Simulation summary

Fe2Pt2PdNi (Cm) was studied in LDA, where its volume of the unit cell equals 153.3 Å³ and its number of formula units Z equals 2.

LiCd2InS4 (Pmn21) was studied in r2SCAN, where its volume of the unit cell (Z = 2) equals 386.1 Å³.

Within PET-OMAD-S (machine-learned potential), Pb3C2Ge (P3m1) is found to have a volume of the unit cell (12 atoms) of 264.4 Å³.

Ba2CaO3 (Immm) was studied in r2SCAN, where its volume of the unit cell equals 224.5 Å³ and its number of formula units Z equals 2.

NaLi2F3 (Cmc2_1) was studied in HSE06, where its volume of the unit cell (Z = 4) equals 278.9 Å³.

KNbF6 (Fm-3m) was studied in r2SCAN, where its volume of the unit cell equals 753.0 Å³ and its number of formula units Z equals 4.

NbSbO5 (C2/m) was studied in HSE06, where its volume of the unit cell (28 atoms) equals 380.5 Å³.

Sr4ZnCdBi4 (Cm) was studied in PBEsol, where its volume of the unit cell equals 669.2 Å³, its number of formula units Z equals 2 and its volume per atom equals 33.46 Å³.